Simulation summary

When NiPt₆Si₂ in C2/m is calculated with r²SCAN, the conventional cell volume (18 atoms) is 256.1 Å³. When CdMnS₂ in P3m1 is calculated with PBE (remark: not the ground state), the unit cell volume (Z = 1) is 96.39 Å³. We ran B3LYP on Si₁₆OS₃₁ in C2 and found that its cell volume (96 atoms) is 2274 Å³ and its volume per atom is 23.69 Å³. We ran SCAN+rVV10 on TaW₂Re₄ in I4mm and found that its volume of the unit cell is 212.7 Å³, its number of atoms in the cell is 14 and its volume per atom is 15.19 Å³. We ran r²SCAN on Na2Ni3O6 in C2/m and found that its unit cell volume is 228.6 Å³ and its number of formula units Z is 2. We ran PET-OMat-S (machine-learned potential) on Pb2SSe in P4/mmm and found that its cell volume (4 atoms) is 114.4 Å³. We ran r²SCAN+rVV10 on Ba₃As₂S₈ in R-3m and found that its unit cell volume (hexagonal axes, Z = 3) is 1026 Å³. We ran PBEsol on KMnO₄ in Pnma and found that its unit cell volume (24 atoms) is 380.0 Å³ and its volume per atom is 15.83 Å³. We ran r²SCAN+U on K₃BiNi₂O₆ in C2/m and found that its unit cell volume is 320.2 Å³ and its number of formula units Z is 2. When CuAuGaBO₄ in I-4 is calculated with PBEsol, the conventional cell volume (Z = 2) is 167.6 Å³. When MoCoGaC in P6₃mc is calculated with PBEsol, the unit cell volume (8 atoms) is 93.03 Å³. When RhAg₂Cu₂Al₅ in Cm is calculated with r²SCAN+rVV10, the conventional cell volume is 304.7 Å³, the number of formula units Z is 2 and the volume per atom is 15.23 Å³. When Nb3Co2Cu in P-3m1 is calculated with r²SCAN, the unit cell volume (Z = 1) is 85.22 Å³. When MoSi₃C₄ in P3m1 is calculated with PBE, the conventional cell volume is 89.09 Å³ and the number of atoms in the cell is 8. When C₂₀H₁₄P₂O₂ in P-1 is calculated with r²SCAN+D3(BJ) (remark: doubtful: the cell isn't fully relaxed), the cell volume V is 773.0 Å³ and the number of atoms in the cell is 76. When ScAsS3Se in P1 is calculated with LDA, the unit cell volume is 134.9 Å³, the number of atoms in the cell is 6 and the volume per atom is 22.48 Å³.